DFT results

With r²SCAN, we obtain for cubic CuTeSe [P213, cubic] a convex hull distance ΔE_hull of 74 meV/atom, an E_coh of 2.96 eV/atom, a DOS at the Fermi level of 0.66 per eV per atom, a Sommerfeld constant without mass enhancement of 4.68 mJ/(mol K²), a density ρ of 6.87 g/cc and a formation energy E_f calculated with spin–orbit coupling (SOC) of -0.062 eV/atom.
With r2SCAN+rVV10, harmonic, we obtain for monoclinic Ag2HgGeTeS3 [Cm, monoclinic] a highest phonon frequency calculated with r2SCAN of 388 cm^-1, a r2SCAN phonon entropy S_ph(298 K) of 332.0 J/(mol K), a frequency of the most unstable phonon mode from r2SCAN (negative, or 0 if all modes are stable) of 0 cm^-1, a single-axis r.m.s. atomic displacement √⟨u²⟩ of Ag at T = 0 K (r2SCAN meta-GGA) of 0.0574 Å, a centroid of the Ag-projected phonon DOS calculated with r2SCAN of 72 cm^-1 and a r²SCAN average force constant of silver of 51 N/m.
With r2SCAN+rVV10, we obtain for glassy Si0.58B0.42Ox (remark: a learned potential made the glass; the cells have voids) a phonon entropy at 300 K of 1.66 k_B per atom and an energy of zero-point motion of 115 meV/atom.
Calculations on Sb8S3 [R-3m] with r2SCAN+rVV10 yield a convex hull distance ΔE_hull of 59 meV/atom, an E_coh of 2.96 eV/atom, a DOS at the Fermi level of 0.05 per eV per atom, a Sommerfeld constant without mass enhancement of 1.4 mJ/(mol K²), a density ρ of 5.80 g/cc and a formation energy E_f calculated with spin–orbit coupling (SOC) of -0.082 eV/atom.
Calculations on tetragonal strontium hafnium nitride (SrHfN2) [P4/nmm, tetragonal] with r2SCAN, harmonic yield a ratio of upper to lower edge energy of the lowest-energy phonon gap with the r2SCAN meta-GGA (taken as 1 if gapless) of 1, a DFT-r2SCAN zero point energy of 56.2 meV/atom and a r2SCAN phonon entropy S_ph(298 K) of 100.8 J/(mol K).
Calculations on monoclinic Ba2SrTeO6 [C2/m, monoclinic] with r²SCAN yield a Cv (T = 50 K) of 57 J/(mol K), a Cv (T = 100 K) of 111 J/(mol K), a Cv (T = 200 K) of 172 J/(mol K), a Cv (T = 298 K) of 203 J/(mol K), a Cv (T = 600 K) of 235 J/(mol K) and a Cv (T = 1000 K) of 244 J/(mol K).
Calculations on tetragonal La-Pt-Pd-In compound LaPtPdIn2 [P4/nmm, tetragonal] with PBEsol+DMFT yield an electronic specific-heat coefficient γ of 6.845 mJ/(mol K²).
Calculations on FeAlF6 [R-3] with r2SCAN+U yield a Cv (T = 50 K) of 18.4 J/(mol K), a Cv (T = 100 K) of 62.4 J/(mol K), a Cv (T = 200 K) of 124.8 J/(mol K), a Cv (T = 298 K) of 156.0 J/(mol K), a Cv (T = 600 K) of 186.4 J/(mol K) and a Cv (T = 1000 K) of 194.4 J/(mol K).
Calculations on trigonal AuSbTe [P3m1, trigonal] with r2SCAN+rVV10 yield a convex hull distance ΔE_hull of 35 meV/atom, an E_coh of 3.12 eV/atom, a DOS at the Fermi level of 0.37 per eV per atom, a Sommerfeld constant without mass enhancement of 2.64 mJ/(mol K²), a density ρ of 9.79 g/cc and a formation energy E_f calculated with spin–orbit coupling (SOC) of -0.083 eV/atom.
With r2SCAN+rVV10, we obtain for hexagonal hafnium(III) bromide (HfBr3) [P63/mcm, hexagonal] a convex hull distance ΔE_hull of 8 meV/atom, a DOS at the Fermi level of 0.24 per eV per atom, a Sommerfeld constant without mass enhancement of 2.24 mJ/(mol K²), a density ρ of 5.82 g/cc and a formation energy E_f calculated with spin–orbit coupling (SOC) of -1.480 eV/atom.
Calculations on glassy Ge–Se–S (47 at.% Ge, 21 at.% Se and 32 at.% S) with r2SCAN+rVV10 (remark: a learned potential made the glass) yield a phonon entropy at 300 K of 4.28 k_B per atom and an energy of zero-point motion of 32.9 meV/atom.
With r²SCAN, we obtain for monoclinic francium manganese selenide (FrMn5Se8) [C2/m, monoclinic] a convex hull distance ΔE_hull of 22 meV/atom, a DOS at the Fermi level of 0.50 per eV per atom, a Sommerfeld constant without mass enhancement of 16.4 mJ/(mol K²), a density ρ of 5.72 g/cc and a formation energy E_f calculated with spin–orbit coupling (SOC) of -0.860 eV/atom.